We ran PBE+D3 on Na2In2SiS6 in Cc and found that its cell volume V (44 atoms) is 1066 Å³ and its volume per atom is 24.23 Å³.
When LiCrTe2 in P-3m1, No. 164 is calculated with r²SCAN+rVV10, the cell volume V (4 atoms) is 92.40 Å³ and the volume per atom is 23.10 Å³.
When LiBrF4 in I-4, No. 82 is calculated with DFT (PBEsol) (remark: doubtful), the cell volume V is 194.4 Å³ and the number of atoms in the cell is 12.
When Ba5B2O2N4 in I4/mmm, No. 139 is calculated with DFT (r2SCAN), the cell volume V is 551.5 Å³ and the number of atoms in the cell is 26.
When GaAlNAs in P3m1, No. 156 is calculated with PET-OMat-S (machine-learned potential), the cell volume V (Z = 1) is 66.16 Å³ and the volume per atom is 16.54 Å³.
When BaNbNO2 in P4mm, No. 99 is calculated with SCAN+rVV10, the cell volume V (5 atoms) is 71.98 Å³.
We ran PBE+D4 on InGa3S4 in P3m1 and found that its cell volume V is 178.7 Å³ and its number of atoms in the cell is 8.
When Sn2GeSiO8 in C2/m is calculated with SevenNet-l3i5 (machine-learned potential), the cell volume V is 511.9 Å³ and the number of formula units Z is 4.
We ran SevenNet-0 (machine-learned potential) on Co2PdNi in P-6m2 and found that its cell volume V (4 atoms) is 49.57 Å³ and its volume per atom is 12.39 Å³.
We ran hybrid DFT (HSE06) on NaCl-type ThC and found that its cell volume V (8 atoms) is 153.4 Å³ and its volume per atom is 19.18 Å³.
We ran PET-OMat-S (machine-learned potential) on CsCl-type HfOs and found that its cell volume V is 34.57 Å³, its number of atoms in the cell is 2 and its volume per atom is 17.29 Å³.
We ran DFT (PBE) on CdZn2Se3 in I-4m2, No. 119 and found that its cell volume V (12 atoms) is 306.4 Å³.
When KB2PO6 in P1, No. 1 is calculated with DFT (r2SCAN), the cell volume V (Z = 1) is 103.9 Å³.
We ran DFT (r2SCAN) on LiZnAuSn in F-43m and found that its cell volume V (16 atoms) is 279.1 Å³.
We ran DFT (PBEsol) on VCoGe in F-43m and found that its cell volume V is 161.5 Å³ and its number of atoms in the cell is 12.
We ran r²SCAN0 on chalcopyrite CdSiAs2 in I-42d, No. 122 and found that its cell volume V (16 atoms) is 377.3 Å³.
We ran r²SCAN+rVV10 on BaN2 in C2/c, No. 15 and found that its cell volume V is 218.8 Å³ and its number of formula units Z is 4.
We ran SevenNet-0 (machine-learned potential) on Sn2Si3GeC4 in P3m1, No. 156 and found that its cell volume V is 145.3 Å³ and its number of formula units Z is 1.
We ran DFT (PBEsol) on GaAlN2 in P3m1, No. 156 and found that its cell volume V is 43.72 Å³ and its number of formula units Z is 1.
When Li2PdH3 in C2/m, No. 12 is calculated with DFT (r2SCAN), the cell volume V is 205.2 Å³ and the number of formula units Z is 4.
We ran hybrid DFT (HSE06) on Pb2HfTiO6 in I4/mmm, No. 139 and found that its cell volume V is 260.6 Å³, its number of atoms in the cell is 20 and its volume per atom is 13.03 Å³.
We ran WC on CsRb2Ag3As2 in R-3m, No. 166 and found that its cell volume V (hexagonal axes) is 709.0 Å³, its number of formula units Z is 3 and its volume per atom is 29.54 Å³.
We ran SCC-DFTB (tight binding) on 4H-Ag in P6_3/mmc, No. 194 and found that its cell volume V (4 atoms) is 77.06 Å³.
We ran PET-OMat-S (machine-learned potential) on CaLaIrCu in Amm2, No. 38 and found that its cell volume V (8 atoms) is 190.3 Å³.
We ran SevenNet-0 (machine-learned potential) on 2H-Au and found that its cell volume V (2 atoms) is 36.31 Å³ and its volume per atom is 18.16 Å³.
When LuTlS2 in R-3m, No. 166 is calculated with DFT-LDA, the cell volume V (hexagonal axes, Z = 3) is 276.8 Å³.
When Mg2Ni3Ga in R-3m is calculated with SevenNet-l3i5 (machine-learned potential), the cell volume V (hexagonal axes, 18 atoms) is 250.7 Å³.
When L11 CoPt in R-3m is calculated with PET-OMat-S (machine-learned potential), the cell volume V (hexagonal axes, Z = 3) is 81.47 Å³.
When InC2 in C2/m is calculated with r²SCAN+rVV10, the cell volume V (144 atoms) is 2169 Å³.
We ran DFT (PBEsol) on Ba2ZrHfO6 in Fm-3m, No. 225 and found that its cell volume V is 578.0 Å³, its number of atoms in the cell is 40 and its volume per atom is 14.45 Å³.
When MgSnSe2 in Pmn21 is calculated with PET-OMat-S (machine-learned potential) (remark: doubtful: the cell's symmetry or starting geometry may have kept it from a lower structure), the cell volume V is 243.9 Å³, the number of formula units Z is 2 and the volume per atom is 30.49 Å³.
When In3PAs2 in Imm2, No. 44 is calculated with PET-MAD-S 1.6 (machine-learned potential), the cell volume V (Z = 2) is 329.8 Å³.